Calculated properties

| Compound | Symmetry | Method | Remark | Result |
|---|---|---|---|---|
| ytterbium bismuth telluride YbBi2Te4 | I4_1/amd | DFT-r2SCAN | - | largest atomic moment 0.09 μB; magnetisation 0.00 T; size of the spin polarisation at Fermi level 74 %; lead of parallel spins over the best other order 1 meV per magnetic atom |
| SeTe2Th | Cmcm | r²SCAN+rVV10 | - | density 8.03 g/cm³; energy above competing phases 119 meV/atom; cohesive energy 4.76 eV/atom; states at Fermi level 0.37 per eV per atom |
| LiRuIn2 intermetallic | Fm-3m | DFT-r2SCAN | - | bulk modulus 107 GPa |
| Cl2I3Sc | C2/m | derived from perturbation theory for the dielectric response (r²SCAN) | - | largest principal refractive index 2.74; largest principal Born charge of Sc 5.56 e |
| rubidium copper antimonide Rb2CuSb | Cmcm | r²SCAN+rVV10 | - | volume 35.2 Å³/atom |
| lanthanum gallium iodide La2Ga2I | P6_3/mmc | PBEsol with the coupling to phonons | - | Sommerfeld coefficient γ 5.89 mJ/(mol K²) |
| CsCu4S2Se | P4/mmm | phonons alone in PBEsol, at 300 K | - | mean free path of electrons at 300 K 4.9 nm |
| B2NP | Amm2 | PBEsol on HSE06 bands + SOC | doubtful | electron mobility at 300 K (mean over directions) 327.8 cm²/(V s); electron mobility at 300 K (along the stress) 369.9 cm²/(V s); electron mobility at 300 K (across the stress, on average) 306.7 cm²/(V s); hole mobility at 300 K (mean over directions) 937.0 cm²/(V s); hole mobility at 300 K (along the stress) 115.9 cm²/(V s); hole mobility at 300 K (across the stress, on average) 1347 cm²/(V s) |